DFT results

- Ba4SrMgN2Bi2 in Cmmm: AM05 conventional cell volume 599.8 Å³, number of atoms in the cell 20